crystal, symmetry, theory, result
monoclinic Li2Sr4Al2Ta2ON8, P2_1/c, r2SCAN shifted to the HSE06 gap, refractive index n (λ → ∞) 2.18; ε_∞ 4.74; real refractive index (589 nm) 2.26; birefringence in the long-wavelength limit 0.040; double refraction for 589 nm light 0.052; Abbe's number 21
rhombohedral Na2BaPbBr6, R3, r2SCAN+rVV10 shifted to the HSE06 gap, refractive index n (λ → ∞) 1.86; ε_∞ 3.47; real refractive index (589 nm) 1.92; birefringence in the long-wavelength limit 0.026; double refraction for 589 nm light 0.029; Abbe's number 22
Tm4(Te4O10)(SO4)4, P-1, r2SCAN shifted to the HSE06 gap, refractive index n (λ → ∞) 1.77; ε_∞ 3.15; real refractive index (589 nm) 1.80; birefringence in the long-wavelength limit 0.091; double refraction for 589 nm light 0.102; Abbe's number 41
rhombohedral Li3PtIn3O8, R-3m, r2SCAN shifted to the HSE06 gap, refractive index n (λ → ∞) 2.02; ε_∞ 4.09; real refractive index (589 nm) 2.07; birefringence in the long-wavelength limit 0.131; double refraction for 589 nm light 0.144; Abbe's number 28
C20H22O4, C2, r2SCAN+rVV10 shifted to the HSE06 gap, refractive index n (λ → ∞) 1.76; ε_∞ 3.09; real refractive index (589 nm) 1.83; birefringence in the long-wavelength limit 0.318; double refraction for 589 nm light 0.384; Abbe's number 13
triclinic Na3H5Se4O16, P-1, r2SCAN shifted to the HSE06 gap, refractive index n (λ → ∞) 1.61; ε_∞ 2.59; real refractive index (589 nm) 1.62; birefringence in the long-wavelength limit 0.051; double refraction for 589 nm light 0.052; Abbe's number 56
monoclinic At2Br, C2, r2SCAN shifted to the HSE06 gap with spin–orbit coupling, refractive index n (λ → ∞) 3.16; ε_∞ 9.99; real refractive index (589 nm) 3.55; birefringence in the long-wavelength limit 1.792; double refraction for 589 nm light 2.382; threshold energy for direct absorption of 1 per micrometer 1.19 eV
monoclinic Na3Y2PuTe6, C2/m, r2SCAN+rVV10 shifted to the HSE06 gap, refractive index n (λ → ∞) 2.51; ε_∞ 6.28; real refractive index (589 nm) 2.77; birefringence in the long-wavelength limit 0.177; double refraction for 589 nm light 0.320; threshold energy for direct absorption of 1 per micrometer 2.20 eV
monoclinic C5H4MgN2O5, P2_1, r2SCAN+rVV10 shifted to the HSE06 gap, refractive index n (λ → ∞) 1.71; ε_∞ 2.93; real refractive index (589 nm) 1.75; birefringence in the long-wavelength limit 0.271; double refraction for 589 nm light 0.307; Abbe's number 25
monoclinic Mn5VO8, C2/m, r2SCAN+U shifted to the HSE06 gap, refractive index n (λ → ∞) 2.16; ε_∞ 4.68; real refractive index (589 nm) 2.27; birefringence in the long-wavelength limit 0.033; double refraction for 589 nm light 0.026; threshold energy for direct absorption of 1 per micrometer 3.07 eV